Simulation summary

1. Cu₃Nb₂O₈ (space group P1̄, triclinic): r2SCAN (remark: the magnetic order is undecided) magnetic moment per formula unit 1.00 μB
2. double perovskite barium nickel tungstate: PBEsol (remark: other calculations of this phase find no net moment) total spin moment 2.0 μB per formula unit
3. YZn₂Ge₂ (space group I4/mmm, tetragonal): r2SCAN total spin moment 0.00 μB/formula unit
4. Pb₈BiIn₁₅O₄₀ (space group Cm, monoclinic): r2SCAN net magnetic moment 0.00 μB/formula unit